1. half-Heusler DyNiSb: PBE+U (remark: other calculations of this phase find no net moment) total magnetic moment 4.96 μB per formula unit
2. Th2N2Te (space group I4/mmm): r2SCAN total magnetic moment 0.00 μB per formula unit
3. strontium iron arsenide (space group No. 139): HSE06 (remark: in its own antiferromagnetic order) total magnetic moment 0.00 μB per formula unit
4. gamma-tellurium(IV) oxide: PBE total magnetic moment 0.00 μB per formula unit
5. Cu4Ti3O8 (space group R-3m): r2SCAN total magnetic moment 0.00 μB per formula unit
6. Mg7VO8 (space group Fm-3m): r2SCAN total magnetic moment 0.00 μB per formula unit
7. Nb2FeMn (space group No. 225): SCAN (remark: other calculations of this phase find no net moment) total magnetic moment 1.23 μB per formula unit
8. WVS4 (space group No. 160): rev-vdW-DF2 (remark: another spin order may be lower) total magnetic moment 0.70 μB per formula unit
9. W3As4 (space group No. 12): r2SCAN total magnetic moment 0.00 μB per formula unit
10. TiCl2F (space group No. 71): r2SCAN+U+rVV10 total magnetic moment 0.00 μB per formula unit
11. BeB2O4 (space group No. 122): r2SCAN total magnetic moment 0.00 μB per formula unit
12. Ba2Mg4PtZn3 (space group No. 99): r2SCAN total magnetic moment 0.00 μB per formula unit
13. TiTaCr (space group No. 5): r2SCAN total magnetic moment 0.05 μB per formula unit
14. magnesium disulfate (space group No. 5): HSE06 total magnetic moment 0.00 μB per formula unit
15. CeUPu2N4 (space group No. 10): r2SCAN total magnetic moment 9.5 μB per formula unit
16. TaPtIn (space group F-43m): r2SCAN total magnetic moment 0.00 μB per formula unit
17. V2W15P3 (space group No. 38): r2SCAN total magnetic moment 0.00 μB per formula unit
18. Mg2CoH6 (space group No. 225): r2SCAN (remark: the magnetic order is undecided) total magnetic moment 0.61 μB per formula unit
19. Ba3Ru2O7 (space group No. 139): r2SCAN (remark: the magnetic order is undecided) total magnetic moment 4.14 μB per formula unit
20. BeHgMnTe3 (space group No. 44): HSE06 (remark: not the ground state) total magnetic moment 5.00 μB per formula unit
21. LiYS2 (space group No. 122): r2SCAN total magnetic moment 0.00 μB per formula unit
22. Cu2MnO4 (space group No. 74): r2SCAN+U total magnetic moment 1.00 μB per formula unit
23. LaPtIn2 (space group No. 63): r2SCAN total magnetic moment 0.00 μB per formula unit
24. NaPtVF6 (space group No. 102): PBE+U total magnetic moment 0.00 μB per formula unit
25. Li3CeSb2 (space group P-3m1): WC (remark: other calculations of this phase find no net moment) total magnetic moment 0.96 μB per formula unit
26. BaSrOsRhO6 (space group No. 146): LAK (remark: another spin order may be lower) total magnetic moment 3.0 μB per formula unit